[r2SCAN+U] Ra2V3HP6O22 in P-1: unit cell volume (Z = 1) = 446.1 Å³
[r2SCAN+rVV10] C5H6AgNO3 in P21: unit cell volume = 599.7 Å³, number of formula units Z = 4
[DFT-PBEsol] Nb3Co2Mo2 in R-3m: unit cell volume (hexagonal axes) = 310.9 Å³, number of atoms in the cell = 21
[DFT-r2SCAN] InS in Pnnm: unit cell volume = 198.7 Å³, number of formula units Z = 4
[PET-OMAD-S (machine-learned potential)] LiZn2InSe4 in I-42m: unit cell volume (Z = 2) = 382.0 Å³
[DFT-PBEsol] Hg3SeTe2 in I-4m2: unit cell volume (12 atoms) = 390.5 Å³, volume per atom = 32.54 Å³
[DFT-r2SCAN] Y3AlGeSi4 in I41md: unit cell volume = 720.4 Å³, number of atoms in the cell = 36, volume per atom = 20.01 Å³
[HSE12s] SrAu2Al2 in P4/nmm: unit cell volume (10 atoms) = 214.1 Å³, volume per atom = 21.41 Å³